formula & space group & system & theory & remark & result \\
\hline
WSeS & Cm & - & r²SCAN+rVV10 & - & net moment 0.0 μB/atom \\
monoclinic As3 Mo2 & C2/m, no. 12 & +1.6% (001) biaxial strain, out-of-plane dimension fixed & r²SCAN+SOC & - & calculated band gap 0.0 eV \\
Rb2BaNpS4 & P2/m & - & r²SCAN+rVV10 shifted to the HSE06 gap & - & calculated onset above band gap 0.27 eV; onset of direct absorption at 10 per μm 3.09 eV; direct absorption at 589 nm 0.00 per μm; efficiency of an ideal solar cell 0.5 μm thick by direct absorption 9.8 % \\
monoclinic Ac2 N4 W1 & C2/m, no. 12 & - & r2SCAN & - & mean Bader charge (Ac) 2.10 e; mean Bader charge (W) 2.33 e; mean Bader charge (N) -1.63 e \\
ZnAlPSe & R3m & P vacancy & DD-RSH-CAM & further charges may be stable & transition level above valence band (-1/-2) 2.61 eV; transition level below conduction band (-1/-2) 0.60 eV; transition level above valence band (-2/-3) 3.01 eV; transition level below conduction band (-2/-3) 0.20 eV \\
rhombohedral Bi6 In12 Mg1 & R-3m, no. 166 & - & r²SCAN+rVV10 & - & resistivity times mean free path along worst axis 22.1 ×10⁻¹⁶ Ω m² \\
monoclinic Ba2 Bi2 O5 & P21/c, no. 14 & uniaxial strain ε = +1.5% along [010] & r2SCAN & - & mean electron mass 0.56 m_e \\
triclinic Cr1 S6 V3 & P1, no. 1 & - & HSE06 & - & calculated band gap 0.8 eV \\
orthorhombic Au5 Ca6 Sb1 & Immm, no. 71 & - & r2SCAN & - & interband ε2 (0.5 eV) 56; interband ε2 (0.75 eV) 30; interband ε2 (1 eV) 23; interband ε2 (1.25 eV) 18; interband ε2 (1.5 eV) 17; interband ε2 (2 eV) 13 \\
Zr4FeGa & P4/mcc & neutral Ga interstitial, 24-atom cell, from the pure elements & LDA & doubtful: it includes the strain energy of another functional's geometry & defect formation energy -0.6 eV \\
rhombohedral Ag4 Ca1 Sb2 & R-3m, no. 166 & (10-11)-oriented surface, Sb termination above Ag & r2SCAN & - & work function 4.7 eV \\
rhombohedral Ni2 O5 Rh2 & R-3m, no. 166 & - & r²SCAN+U & - & largest atomic moment 1.66 μB; magnetisation 0.00 T; lead of parallel spins over the best other order -50 meV per magnetic atom \\
trigonal In1 N3 Sc2 & P-3m1, no. 164 & - & PBEsol & without LO-TO splitting & top optical phonon 615 cm-1 \\
InP/In0.75Al0.25As0.75P0.25 interface (substrate: InP(001)) & - & - & HSE06 + spin-orbit coupling & - & electron barrier from the first layer into the second -0.011 eV; hole barrier from the first layer into the second -0.257 eV; calculated first layer's gap 1.384 eV; calculated second layer's gap 1.116 eV \\
triclinic Ca3 Ga3 N5 & P-1, no. 2 & - & r2SCAN & - & mean Bader basin volume (Ca) 12.8 Å³; mean Bader basin volume (Ga) 9.8 Å³; mean Bader basin volume (N) 16.8 Å³ \\
monoclinic La1 O12 Sc4 Y3 & Pm, no. 6 & - & r2SCAN & - & electron Frohlich coupling 4.22; electron polaron binding 317 meV; hole Frohlich coupling 3.47; hole polaron binding 259 meV; mean longitudinal polar phonon 70 meV \\